- PbIn2GaBr5 (Cmc21, #36): r2SCAN+rVV10 average net Bader charge per Pb atom 1.15 e, average net Bader charge per In atom 0.71 e, average net Bader charge per Ga atom 0.65 e, average net Bader charge per Br atom -0.64 e
- La2Rh4AuGe3 (P-4m2, #115): r²SCAN average net Bader charge per La atom 1.64 e, average net Bader charge per Rh atom -0.70 e, average net Bader charge per Au atom -0.60 e, average net Bader charge per Ge atom 0.04 e
- LaIn2AlSe6 (C2/c): r2SCAN+rVV10 average net Bader charge per La atom 1.90 e, average net Bader charge per In atom 1.18 e, average net Bader charge per Al atom 2.21 e, average net Bader charge per Se atom -1.08 e
- CsK2BSe3 (Pmmn, #59): r2SCAN+rVV10 average net Bader charge per Cs atom 0.82 e, average net Bader charge per K atom 0.79 e, average net Bader charge per B atom 0.95 e, average net Bader charge per Se atom -1.12 e
- Fe2Ni8As (C2/m, #12): r²SCAN average net Bader charge per Fe atom 0.46 e, average net Bader charge per Ni atom -0.08 e, average net Bader charge per As atom -0.26 e
- Y3Al (Pm-3m): r²SCAN average net Bader charge per Y atom 0.78 e, average net Bader charge per Al atom -2.26 e
- Na2CrSb2S6 (C2/m, #12): r²SCAN average net Bader charge per Na atom 0.86 e, average net Bader charge per Cr atom 1.43 e, average net Bader charge per Sb atom 1.37 e, average net Bader charge per S atom -0.98 e
- KRhF5 (Imma): r²SCAN average net Bader charge per K atom 0.93 e, average net Bader charge per Rh atom 2.03 e, average net Bader charge per F atom -0.59 e
- LiMg2AtO6 (R3): r²SCAN average net Bader charge per Li atom 0.91 e, average net Bader charge per Mg atom 1.76 e, average net Bader charge per At atom 3.28 e, average net Bader charge per O atom -1.29 e
- Y11Au4Al9 (Cmmm, #65): r²SCAN average net Bader charge per Y atom 1.50 e, average net Bader charge per Au atom -2.05 e, average net Bader charge per Al atom -0.93 e
- MgCdP2O7 (C2, #5): r²SCAN average net Bader charge per Mg atom 1.79 e, average net Bader charge per Cd atom 1.44 e, average net Bader charge per P atom 3.89 e, average net Bader charge per O atom -1.57 e
- CaHfO3 (calcium hafnium oxide) (Cmcm, #63): r²SCAN average net Bader charge per Ca atom 1.61 e, average net Bader charge per Hf atom 2.69 e, average net Bader charge per O atom -1.43 e